DFT results

Calculations on Rb3TlBe2F8 (P-3m1) with r2SCAN0 yield a unit cell volume (Z = 1) of 247.4 Å³ and a volume per atom of 17.67 Å³.